Calculated properties

With r²SCAN with spin–orbit coupling, we obtain for electrons in AuSbF6 (space group Fm-3m) (remark: The undoped crystal's own electrons and holes change the coefficient by 10 μV/K or more up to 10¹⁹ per cm³ at 600 K and up to 10¹⁹ at 900 K, and the second set's often at heavier doping and lower temperature too. Those values hang on the gap, and on giving electrons and holes the same relaxation time. r2SCAN usually makes a gap too narrow. HSE06 gives these bands a gap of 1.70 eV) a Seebeck coefficient at 900 K (doping 1e+18 per cm³) of -215 μV/K, a Seebeck coefficient at 900 K (doping 1e+19 per cm³) of -219 μV/K and a Seebeck coefficient at 900 K (doping 1e+20 per cm³) of -161 μV/K.

With r²SCAN with spin–orbit coupling, we obtain for electrons in the conduction band of MgBeSn2P4 (space group I-4) a Seebeck coefficient at 900 K (doping 1e+18 per cm³) of -681 μV/K, a Seebeck coefficient at 900 K (doping 1e+19 per cm³) of -484 μV/K, a Seebeck coefficient at 900 K (doping 1e+20 per cm³) of -298 μV/K and a Seebeck coefficient at 900 K (doping 1e+21 per cm³) of -147 μV/K.

Calculations on electrons in the conduction band of SrSi7N10 (space group Pc) with r²SCAN with spin–orbit coupling yield a Seebeck coefficient at 900 K (doping 1e+18 per cm³) of -552 μV/K, a Seebeck coefficient at 900 K (doping 1e+19 per cm³) of -356 μV/K, a Seebeck coefficient at 900 K (doping 1e+20 per cm³) of -177 μV/K and a Seebeck coefficient at 900 K (doping 1e+21 per cm³) of -74 μV/K.

With HSE06 with spin–orbit coupling, we obtain for electrons in SrTa2O6 (space group P4/mmm) a Seebeck coefficient at 900 K (doping 1e+18 per cm³) of -613 μV/K, a Seebeck coefficient at 900 K (doping 1e+19 per cm³) of -416 μV/K, a Seebeck coefficient at 900 K (doping 1e+20 per cm³) of -225 μV/K and a Seebeck coefficient at 900 K (doping 1e+21 per cm³) of -72 μV/K.

Calculations on positive charge carriers (holes) in Bi2MoO6 (space group Pca21) with r²SCAN with spin–orbit coupling yield a Seebeck coefficient at 900 K (doping 1e+18 per cm³) of 774 μV/K, a Seebeck coefficient at 900 K (doping 1e+19 per cm³) of 576 μV/K, a Seebeck coefficient at 900 K (doping 1e+20 per cm³) of 378 μV/K and a Seebeck coefficient at 900 K (doping 1e+21 per cm³) of 187 μV/K.

With HSE06 with spin–orbit coupling, we obtain for electrons in WTe2 (space group Pmn21) a Seebeck coefficient at 900 K (doping 1e+18 per cm³) of -41 μV/K, a Seebeck coefficient at 900 K (doping 1e+19 per cm³) of -44 μV/K, a Seebeck coefficient at 900 K (doping 1e+20 per cm³) of -74 μV/K and a Seebeck coefficient at 900 K (doping 1e+21 per cm³) of -68 μV/K.

Calculations on electrons in the conduction band of Sr2Cu2ZrS5 (space group C2/m) with HSE06 with spin–orbit coupling yield a Seebeck coefficient at 900 K (doping 1e+18 per cm³) of -477 μV/K, a Seebeck coefficient at 900 K (doping 1e+19 per cm³) of -427 μV/K, a Seebeck coefficient at 900 K (doping 1e+20 per cm³) of -239 μV/K and a Seebeck coefficient at 900 K (doping 1e+21 per cm³) of -73 μV/K.

Calculations on positive charge carriers (holes) in Ba3GeS5 (space group Pnma) with r²SCAN with spin–orbit coupling yield a Seebeck coefficient at 900 K (doping 1e+18 per cm³) of 765 μV/K, a Seebeck coefficient at 900 K (doping 1e+19 per cm³) of 567 μV/K, a Seebeck coefficient at 900 K (doping 1e+20 per cm³) of 368 μV/K and a Seebeck coefficient at 900 K (doping 1e+21 per cm³) of 172 μV/K.

Calculations on electrons in the conduction band of HfFeIrAl (space group F-43m) with r²SCAN with spin–orbit coupling (remark: The undoped crystal's own electrons and holes change the coefficient by 10 μV/K or more up to 10¹⁹ per cm³ at 600 K and up to 10²⁰ at 900 K, and the second set's often at heavier doping and lower temperature too. Those values, of which some even have their sign reversed, hang on the gap, and on giving electrons and holes the same relaxation time. HSE06 gives these bands a gap of 1.40 eV) yield a Seebeck coefficient at 900 K (doping 1e+18 per cm³) of 41 μV/K, a Seebeck coefficient at 900 K (doping 1e+19 per cm³) of -48 μV/K, a Seebeck coefficient at 900 K (doping 1e+20 per cm³) of -360 μV/K and a Seebeck coefficient at 900 K (doping 1e+21 per cm³) of -224 μV/K.

With r²SCAN with spin–orbit coupling, we obtain for positive charge carriers (holes) in cubic RbPbCl3 a Seebeck coefficient at 900 K (doping 1e+18 per cm³) of 420 μV/K, a Seebeck coefficient at 900 K (doping 1e+19 per cm³) of 231 μV/K and a Seebeck coefficient at 900 K (doping 1e+20 per cm³) of 94 μV/K.

With r²SCAN with spin–orbit coupling, we obtain for positive charge carriers (holes) in Au3SnP7 (space group P21/m) (remark: The undoped crystal's own electrons and holes change the coefficient by 10 μV/K or more up to 10¹⁹ per cm³ at 300 K, up to 10²⁰ at 600 K and up to 10²⁰ at 900 K, and the second set's often at heavier doping and lower temperature too. Those values, of which some even have their sign reversed, hang on the gap, and on giving electrons and holes the same relaxation time. r2SCAN usually makes a gap too narrow. HSE06 gives these bands a gap of 0.47 eV) a Seebeck coefficient at 900 K (doping 1e+18 per cm³) of -18 μV/K, a Seebeck coefficient at 900 K (doping 1e+19 per cm³) of 8 μV/K, a Seebeck coefficient at 900 K (doping 1e+20 per cm³) of 154 μV/K and a Seebeck coefficient at 900 K (doping 1e+21 per cm³) of 70 μV/K.

With HSE06 with spin–orbit coupling, we obtain for positive charge carriers (holes) in Cu3PO4 (space group I-42m) a Seebeck coefficient at 900 K (doping 1e+18 per cm³) of 681 μV/K, a Seebeck coefficient at 900 K (doping 1e+19 per cm³) of 641 μV/K, a Seebeck coefficient at 900 K (doping 1e+20 per cm³) of 445 μV/K and a Seebeck coefficient at 900 K (doping 1e+21 per cm³) of 248 μV/K.